{"compound": "As2 Ca1 Fe1 O6", "space_group": "#146", "method": "DFT (r2SCAN)", "onset energy of strong light absorption (abs. coeff. 10/μm) [eV]": 1.837, "spectral reflectance at 589 nm [%]": 18.91, "refractive index at a wavelength of 589 nm": 2.076, "extinction coefficient k at 589 nm": 0.882, "refractive index at a wavelength of 193 nm": 1.840, "extinction coefficient k at 193 nm": 0.823}
{"compound": "LiBa4Ta3O12", "space_group": "Im-3m", "method": "DFT (r2SCAN)", "onset energy of strong light absorption (abs. coeff. 10/μm) [eV]": 3.802, "spectral reflectance at 589 nm [%]": 14.82, "refractive index at a wavelength of 589 nm": 2.252, "extinction coefficient k at 589 nm": 0.000, "refractive index at a wavelength of 193 nm": 1.691, "extinction coefficient k at 193 nm": 1.204}
{"compound": "AgInTe2", "space_group": "P21", "method": "DFT (r2SCAN)", "onset energy of strong light absorption (abs. coeff. 10/μm) [eV]": 1.705, "spectral reflectance at 589 nm [%]": 31.63, "refractive index at a wavelength of 589 nm": 3.275, "extinction coefficient k at 589 nm": 0.941, "refractive index at a wavelength of 193 nm": 1.398, "extinction coefficient k at 193 nm": 2.003, "observed": "AgInTe2 (chalcopyrite, I-42d): refractive index = 3.4"}
{"compound": "Mo1 Se2", "space_group": "#187", "system": "at p = 2 GPa", "method": "evGW0@PBEsol", "onset energy of strong light absorption (abs. coeff. 10/μm) [eV]": 2.149, "spectral reflectance at 589 nm [%]": 41.09, "refractive index at a wavelength of 589 nm": 4.539, "extinction coefficient k at 589 nm": 0.376, "refractive index at a wavelength of 193 nm": 1.639, "extinction coefficient k at 193 nm": 2.546, "observed": "Mo1 Se2 (2H, P63/mmc) at ambient pressure: refractive index = 4.8 (at 630 nm, Kramers-Kronig reflectivity)"}
{"compound": "Co1 Ni1 Si3 V1", "space_group": "#160", "system": "[11̄00] axis strained uniaxially by +2.25%", "method": "hybrid DFT (HSE06)", "onset energy of strong light absorption (abs. coeff. 10/μm) [eV]": 1.512, "spectral reflectance at 589 nm [%]": 53.40, "refractive index at a wavelength of 589 nm": 4.918, "extinction coefficient k at 589 nm": 2.681, "refractive index at a wavelength of 193 nm": 1.935, "extinction coefficient k at 193 nm": 2.662}
{"compound": "O3 Sn1 Sr1", "space_group": "#74", "system": "biaxial ε_∥ = -1%, (100) plane", "method": "DFT (r2SCAN)", "onset energy of strong light absorption (abs. coeff. 10/μm) [eV]": 4.198, "spectral reflectance at 589 nm [%]": 11.19, "refractive index at a wavelength of 589 nm": 2.006, "extinction coefficient k at 589 nm": 0.000, "refractive index at a wavelength of 193 nm": 2.274, "extinction coefficient k at 193 nm": 0.317}
{"compound": "Ag1 Se8 Y5", "space_group": "#82", "system": "under +2.25% shear between [001] and [100]", "method": "hybrid DFT (HSE06)", "onset energy of strong light absorption (abs. coeff. 10/μm) [eV]": 2.978, "spectral reflectance at 589 nm [%]": 26.78, "refractive index at a wavelength of 589 nm": 3.145, "extinction coefficient k at 589 nm": 0.000, "refractive index at a wavelength of 193 nm": 1.954, "extinction coefficient k at 193 nm": 1.998}
{"compound": "double perovskite Ba₂YSbO₆", "space_group": "#225", "method": "DD-RSH-CAM", "onset energy of strong light absorption (abs. coeff. 10/μm) [eV]": 7.999, "spectral reflectance at 589 nm [%]": 8.902, "refractive index at a wavelength of 589 nm": 1.851, "extinction coefficient k at 589 nm": 0.000, "refractive index at a wavelength of 193 nm": 2.111, "extinction coefficient k at 193 nm": 0.000}